Simulation summary

Calculations on Tl$_2$RbHCl$_4$ (No. 42) with r2SCAN+rVV10 yield a unit-cell volume (Z = 4) of 1022 Å³ and a volume per atom of 31.94 Å³. Calculations on HfCl4 (P2/c) with PBE+D3(BJ) yield a unit-cell volume of 272.8 Å³ and a number of atoms in the cell of 10. With DFT-PBE, we obtain for Zr$_2$As$_3$PS$_{12}$ (No. 6) a unit-cell volume (18 atoms) of 505.6 Å³ and a volume per atom of 28.09 Å³. Calculations on Zn$_4$CdSeTe$_4$ (No. 160) with DFT-HSE06 yield a unit-cell volume (hexagonal axes) of 870.3 Å³, a number of atoms in the cell of 30 and a volume per atom of 29.01 Å³. With r2SCAN+D4, we obtain for fayalite (iron(II) orthosilicate) a unit-cell volume (Z = 4) of 301.0 Å³. With r2SCAN+SOC, we obtain for HfZrCu2Ga2 (P-6m2) a unit-cell volume (12 atoms) of 194.6 Å³ and a volume per atom of 16.21 Å³. With DFT-PBEsol, we obtain for NbSi2 (P6/mmm) a unit-cell volume (Z = 1) of 43.31 Å³. Calculations on Ti$_7$N$_8$ (No. 225) with DFT-PBE yield a unit-cell volume (Z = 4) of 598.8 Å³ and a volume per atom of 9.980 Å³. With DFT-r2SCAN, we obtain for caustic soda (No. 198) a unit-cell volume of 120.7 Å³, a number of atoms in the cell of 12 and a volume per atom of 10.06 Å³. Calculations on Fe5RhPd2 (I4/mmm) with DFT-PBEsol yield a unit-cell volume (Z = 2) of 203.9 Å³. With rev-vdW-DF2, we obtain for P4Te3 (R-3m) a unit-cell volume (hexagonal axes) of 951.0 Å³ and a number of atoms in the cell of 42. With DFT-PBE, we obtain for Y166 (No. 191) a unit-cell volume of 231.4 Å³ and a number of formula units Z of 1. With PBE+U, we obtain for HfCoLi$_2$F$_8$ (No. 82) a unit-cell volume (Z = 2) of 262.6 Å³. With MACE-MPA-0 (machine-learned potential), we obtain for WTaN$_2$ (No. 7) a unit-cell volume (8 atoms) of 84.12 Å³. Calculations on Sn$_8$NiCo (No. 21) with MACE-MPA-0 (machine-learned potential) yield a unit-cell volume (20 atoms) of 459.1 Å³. Calculations on TiAl3-type Pt$_3$Ta with BEEF-vdW yield a unit-cell volume of 128.6 Å³ and a number of formula units Z of 2. Calculations on WHfO$_5$ (No. 51) with DFT-PBEsol yield a unit-cell volume (Z = 2) of 175.3 Å³. With DFT-PBEsol, we obtain for Bi$_2$Au$_2$NaRb$_3$ (No. 6) a unit-cell volume of 281.6 Å³ and a number of formula units Z of 1. With DFT-r2SCAN, we obtain for Zn$_2$PdHf$_2$ (No. 127) a unit-cell volume (10 atoms) of 171.4 Å³ and a volume per atom of 17.14 Å³. With DFT-r2SCAN, we obtain for CdY$_2$O$_4$ (No. 227) a unit-cell volume (56 atoms) of 864.6 Å³. Calculations on RhLaNaH$_6$ (No. 47) with DFT-PBEsol yield a unit-cell volume of 94.59 Å³, a number of formula units Z of 1 and a volume per atom of 10.51 Å³. With r2SCAN+rVV10, we obtain for La3MgN (Pm-3m) a unit-cell volume (5 atoms) of 137.6 Å³. Calculations on YBa$_2$BSe$_5$ (No. 2) with r2SCAN+rVV10 yield a unit-cell volume (Z = 2) of 503.8 Å³. With PET-MAD-S 1.6 (machine-learned potential), we obtain for Nb2Sn3Pb (Fdd2) a unit-cell volume (48 atoms) of 1098 Å³. With DFT-PBEsol, we obtain for CaCoNiP2 (I-4m2) a unit-cell volume (Z = 2) of 137.8 Å³. Calculations on TaCrN2 (P-6m2) with PET-OMat-S (machine-learned potential) (remark: not the ground state) yield a unit-cell volume (4 atoms) of 38.85 Å³ and a volume per atom of 9.713 Å³. Calculations on TiTaSi4 (Amm2) with MACE-MPA-0 (machine-learned potential) yield a unit-cell volume of 173.6 Å³ and a number of formula units Z of 2. Calculations on NbHfVC$_3$ (No. 156) with DFT-r2SCAN yield a unit-cell volume of 65.19 Å³ and a number of formula units Z of 1. Calculations on alpha-cristobalite SiO2 (P41212) with Vashishta (force field) yield a unit-cell volume of 162.6 Å³, a number of atoms in the cell of 12 and a volume per atom of 13.55 Å³. Calculations on Cd6RhCl3 (R-3c) with r2SCAN+rVV10 yield a unit-cell volume (hexagonal axes, Z = 6) of 1478 Å³. Calculations on Rb$_3$CsTe$_2$ (No. 115) with DFT-PBEsol yield a unit-cell volume of 310.3 Å³ and a number of formula units Z of 1. With SevenNet-0 (machine-learned potential), we obtain for Pd3Ni2AgIn2 (R3m) a unit-cell volume (hexagonal axes) of 385.2 Å³, a number of formula units Z of 3 and a volume per atom of 16.05 Å³.